Calculated properties

Crystal & Space group & Case & Functional & Remark & Result \\
\hline
MgGa2SnAs4 & I-42m & Si on Ga's site, in the growth that favours it most & r2SCAN+rVV10 with HSE06 band edges & - & formation energy E_f of the defect with charge +1 for a Fermi level at the top of the valence band -0.39 eV; formation energy E_f of the defect with charge 0 for a Fermi level at the top of the valence band 0.77 eV \\
L-Mg2NF & - & Li dopant on a Mg site (LiMg), Δμ at the growth limit of lowest defect ΔH_f & r2SCAN with HSE06 band edges & further charges may be stable & formation energy E_f of the defect with charge 0 for a Fermi level at the top of the valence band 2.05 eV; formation energy E_f of the defect with charge -1 for a Fermi level at the top of the valence band 3.21 eV \\
Nb2BaO4 & #57 & Ba vacancy (VBa), Δμ at the growth limit of lowest defect ΔH_f & r2SCAN with HSE06 band edges & further charges may be stable & formation energy E_f of the defect with charge -2 for a Fermi level at the top of the valence band 0.18 eV \\
MgO & - & C dopant on an O site (CO), Δμ at the growth limit of lowest defect ΔH_f & r2SCAN with HSE06 band edges & - & formation energy E_f of the defect with charge +4 for a Fermi level at the top of the valence band -3.28 eV; formation energy E_f of the defect with charge +3 for a Fermi level at the top of the valence band -0.74 eV; formation energy E_f of the defect with charge 0 for a Fermi level at the top of the valence band 4.03 eV; formation energy E_f of the defect with charge -1 for a Fermi level at the top of the valence band 7.91 eV; formation energy E_f of the defect with charge -2 for a Fermi level at the top of the valence band 13.04 eV \\
brannerite-type V2ZnO6 & - & vanadium vacancy (Vac_V), Δμ at the growth limit of lowest defect ΔH_f & r2SCAN with HSE06 band edges & further charges may be stable & formation energy E_f of the defect with charge -5 for a Fermi level at the top of the valence band 17.14 eV \\
CdCa9O10 & #12 & H interstitial defect (H_i), Δμ at the growth limit of lowest defect ΔH_f & r2SCAN with HSE06 band edges & - & formation energy E_f of the defect with charge +1 for a Fermi level at the top of the valence band -1.21 eV; formation energy E_f of the defect with charge 0 for a Fermi level at the top of the valence band 2.69 eV; formation energy E_f of the defect with charge -1 for a Fermi level at the top of the valence band 6.11 eV \\
Y2SrO4 & #227 & H interstitial defect (H_i), Δμ at the growth limit of lowest defect ΔH_f & r2SCAN with HSE06 band edges & - & formation energy E_f of the defect with charge +1 for a Fermi level at the top of the valence band -1.56 eV; formation energy E_f of the defect with charge -1 for a Fermi level at the top of the valence band 5.78 eV \\
CaSnF6 & Fm-3m & interstitial F, in the growth that favours it most & r2SCAN with HSE06 band edges & - & formation energy E_f of the defect with charge 0 for a Fermi level at the top of the valence band 1.79 eV; formation energy E_f of the defect with charge -1 for a Fermi level at the top of the valence band 4.76 eV \\
BaP8 & #2 & P vacancy (VP), 2i site, fractional coordinates 0.1, 0.38, 0.67, growth regime where this defect forms most readily & r2SCAN with HSE06 band edges & further charges may be stable & formation energy E_f of the defect with charge +1 for a Fermi level at the top of the valence band 0.55 eV; formation energy E_f of the defect with charge 0 for a Fermi level at the top of the valence band 1.01 eV; formation energy E_f of the defect with charge -1 for a Fermi level at the top of the valence band 1.62 eV \\
C11H16Cl3N5Pd & #2 & C vacancy (VC), 2i site, fractional coordinates 0.05, 0.22, 0.07, in equilibrium with the competing phases the host would decompose into & r2SCAN+rVV10 with HSE06 band edges & further charges may be stable & formation energy E_f of the defect with charge -1 for a Fermi level at the top of the valence band 3.62 eV; formation energy E_f of the defect with charge -2 for a Fermi level at the top of the valence band 7.15 eV \\
rhombohedral YOF & R-3m & interstitial Ta, in the growth that favours it most & r2SCAN with HSE06 band edges & further charges may be stable & formation energy E_f of the defect with charge +5 for a Fermi level at the top of the valence band -10.46 eV; formation energy E_f of the defect with charge +4 for a Fermi level at the top of the valence band -7.89 eV; formation energy E_f of the defect with charge +3 for a Fermi level at the top of the valence band -5.66 eV; formation energy E_f of the defect with charge +2 for a Fermi level at the top of the valence band -2.10 eV; formation energy E_f of the defect with charge +1 for a Fermi level at the top of the valence band 1.81 eV \\
CdAg2SiTe2Se2 & #5 & N dopant on a Se site (NSe), Δμ at the growth limit of lowest defect ΔH_f & r2SCAN+rVV10 with HSE06 band edges & - & formation energy E_f of the defect with charge 0 for a Fermi level at the top of the valence band 3.50 eV; formation energy E_f of the defect with charge -1 for a Fermi level at the top of the valence band 3.63 eV \\
Tb3WO9B & #173 & Mg dopant on a Tb site (MgTb), Δμ at the growth limit of lowest defect ΔH_f & r2SCAN with HSE06 band edges & further charges may be stable & formation energy E_f of the defect with charge +1 for a Fermi level at the top of the valence band 1.39 eV; formation energy E_f of the defect with charge 0 for a Fermi level at the top of the valence band 2.43 eV; formation energy E_f of the defect with charge -1 for a Fermi level at the top of the valence band 3.65 eV \\
CH10AlFN2O6P2 & #63 & Mg dopant on an Al site (MgAl), reservoirs: phases into which the host would decompose & r2SCAN+rVV10 with HSE06 band edges & further charges may be stable & formation energy E_f of the defect with charge 0 for a Fermi level at the top of the valence band 2.52 eV; formation energy E_f of the defect with charge -1 for a Fermi level at the top of the valence band 4.67 eV \\
Na3As-type Li3P & - & native P interstitial (P_i), Δμ at the growth limit of lowest defect ΔH_f & r2SCAN with HSE06 band edges & further charges may be stable & formation energy E_f of the defect with charge +3 for a Fermi level at the top of the valence band 0.55 eV; formation energy E_f of the defect with charge +1 for a Fermi level at the top of the valence band 1.38 eV; formation energy E_f of the defect with charge 0 for a Fermi level at the top of the valence band 1.98 eV; formation energy E_f of the defect with charge -1 for a Fermi level at the top of the valence band 2.63 eV \\
InHg2AgSe4 & #8 & In vacancy (VIn), Δμ at the growth limit of lowest defect ΔH_f & r2SCAN+rVV10 with HSE06 band edges & - & formation energy E_f of the defect with charge +1 for a Fermi level at the top of the valence band 1.05 eV; formation energy E_f of the defect with charge 0 for a Fermi level at the top of the valence band 1.27 eV; formation energy E_f of the defect with charge -1 for a Fermi level at the top of the valence band 1.74 eV \\
W2ZrO8 & #198 & O vacancy (VO), under growth conditions most conducive to the defect, on the 4a site at (0.48, 0.48, 0.48) & r2SCAN with HSE06 band edges & further charges may be stable & formation energy E_f of the defect with charge +2 for a Fermi level at the top of the valence band -5.35 eV; formation energy E_f of the defect with charge +1 for a Fermi level at the top of the valence band -2.04 eV; formation energy E_f of the defect with charge 0 for a Fermi level at the top of the valence band 2.57 eV \\
10H-SiC & #156 & vanadium dopant on a Si site, Wyckoff position 1c at (2/3, 1/3, 0.7), chemical potential limit giving the lowest defect formation energy & r2SCAN with HSE06 band edges & - & formation energy E_f of the defect with charge +1 for a Fermi level at the top of the valence band 1.11 eV; formation energy E_f of the defect with charge 0 for a Fermi level at the top of the valence band 2.61 eV; formation energy E_f of the defect with charge -1 for a Fermi level at the top of the valence band 5.01 eV \\
wolframite-type MoMgO4 & - & Mo vacancy (VMo), Δμ at the growth limit of lowest defect ΔH_f & r2SCAN with HSE06 band edges & - & formation energy E_f of the defect with charge -3 for a Fermi level at the top of the valence band 15.90 eV; formation energy E_f of the defect with charge -4 for a Fermi level at the top of the valence band 20.03 eV; formation energy E_f of the defect with charge -5 for a Fermi level at the top of the valence band 23.93 eV; formation energy E_f of the defect with charge -6 for a Fermi level at the top of the valence band 27.42 eV \\
Zn2MgO3 & #44 & Mg antisite on the Zn site (MgZn), Δμ at the growth limit of lowest defect ΔH_f & r2SCAN with HSE06 band edges & - & formation energy E_f of the defect with charge 0 for a Fermi level at the top of the valence band 0.17 eV \\
TaO5P & #62 & Ta vacancy (VTa), Δμ at the growth limit of lowest defect ΔH_f & r2SCAN with HSE06 band edges & further charges may be stable; By its imaginary polar vibration the perfect crystal would distort at 0 K, and these numbers are for the undistorted form & formation energy E_f of the defect with charge +3 for a Fermi level at the top of the valence band 5.41 eV; formation energy E_f of the defect with charge +2 for a Fermi level at the top of the valence band 6.16 eV; formation energy E_f of the defect with charge +1 for a Fermi level at the top of the valence band 7.50 eV; formation energy E_f of the defect with charge 0 for a Fermi level at the top of the valence band 8.80 eV; formation energy E_f of the defect with charge -1 for a Fermi level at the top of the valence band 10.59 eV; formation energy E_f of the defect with charge -2 for a Fermi level at the top of the valence band 13.59 eV \\
Al3ScN4 & #8 & Nd dopant on a Sc site (NdSc), Δμ at the growth limit of lowest defect ΔH_f & r2SCAN with HSE06 band edges & further charges may be stable & formation energy E_f of the defect with charge 0 for a Fermi level at the top of the valence band 1.65 eV \\
zinc-blende GeSi & F-43m & Cu on Si's site, in the growth that favours it most & r2SCAN with HSE06 band edges & further charges may be stable & formation energy E_f of the defect with charge 0 for a Fermi level at the top of the valence band 2.01 eV; formation energy E_f of the defect with charge -1 for a Fermi level at the top of the valence band 2.39 eV; formation energy E_f of the defect with charge -2 for a Fermi level at the top of the valence band 3.26 eV; formation energy E_f of the defect with charge -3 for a Fermi level at the top of the valence band 4.54 eV \\
Ga5Sc3O12 & #230 & O vacancy (VO), Δμ at the growth limit of lowest defect ΔH_f & r2SCAN with HSE06 band edges & further charges may be stable & formation energy E_f of the defect with charge +1 for a Fermi level at the top of the valence band -1.80 eV; formation energy E_f of the defect with charge 0 for a Fermi level at the top of the valence band 1.05 eV \\
RuAsTe & P21/c & Te vacancy, in the growth that favours it most & r2SCAN with HSE06 band edges & further charges may be stable & formation energy E_f of the defect with charge +1 for a Fermi level at the top of the valence band 2.02 eV; formation energy E_f of the defect with charge 0 for a Fermi level at the top of the valence band 2.78 eV \\
Zn2MgS3 & #44 & S vacancy (VS), Wyckoff 4d, x = 0, y = 0.17, z = 0.26, most favourable chemical potentials for this defect & r2SCAN with HSE06 band edges & - & formation energy E_f of the defect with charge +2 for a Fermi level at the top of the valence band -1.52 eV; formation energy E_f of the defect with charge +1 for a Fermi level at the top of the valence band 0.68 eV; formation energy E_f of the defect with charge 0 for a Fermi level at the top of the valence band 2.28 eV; formation energy E_f of the defect with charge -1 for a Fermi level at the top of the valence band 5.55 eV; formation energy E_f of the defect with charge -2 for a Fermi level at the top of the valence band 9.04 eV \\
half-Heusler BiNiDy & - & Bi vacancy (VBi), Δμ at the growth limit of lowest defect ΔH_f & r2SCAN with HSE06 band edges & - & formation energy E_f of the defect with charge +1 for a Fermi level at the top of the valence band 3.56 eV; formation energy E_f of the defect with charge 0 for a Fermi level at the top of the valence band 3.60 eV \\
B2CS & I-42d & S on C's site, in the growth that favours it most & r2SCAN with HSE06 band edges & further charges may be stable & formation energy E_f of the defect with charge +2 for a Fermi level at the top of the valence band 0.64 eV \\
alpha-rhombohedral B & - & Cu interstitial defect (Cu_i), Δμ at the growth limit of lowest defect ΔH_f & r2SCAN with HSE06 band edges & further charges may be stable & formation energy E_f of the defect with charge +1 for a Fermi level at the top of the valence band 1.08 eV \\
Ba4SeS3 & #65 & F dopant on a Se site (FSe), Δμ at the growth limit of lowest defect ΔH_f & r2SCAN+rVV10 with HSE06 band edges & further charges may be stable & formation energy E_f of the defect with charge +1 for a Fermi level at the top of the valence band -2.27 eV; formation energy E_f of the defect with charge 0 for a Fermi level at the top of the valence band 0.69 eV \\
marrite (PbAgAsS3) & - & F dopant on a S site (FS), Wyckoff site 4e at 0.28, 0.05, 0.16, growth conditions giving the lowest defect formation energy & r2SCAN with HSE06 band edges & further charges may be stable & formation energy E_f of the defect with charge +1 for a Fermi level at the top of the valence band -0.15 eV; formation energy E_f of the defect with charge 0 for a Fermi level at the top of the valence band 1.08 eV; formation energy E_f of the defect with charge -1 for a Fermi level at the top of the valence band 2.26 eV \\
chalcopyrite CuBSe2 & I-42d & interstitial Cu, in the growth that favours it most & r2SCAN with HSE06 band edges & - & formation energy E_f of the defect with charge +1 for a Fermi level at the top of the valence band 1.55 eV; formation energy E_f of the defect with charge 0 for a Fermi level at the top of the valence band 3.51 eV; formation energy E_f of the defect with charge -1 for a Fermi level at the top of the valence band 5.13 eV; formation energy E_f of the defect with charge -2 for a Fermi level at the top of the valence band 7.39 eV; formation energy E_f of the defect with charge -3 for a Fermi level at the top of the valence band 10.29 eV \\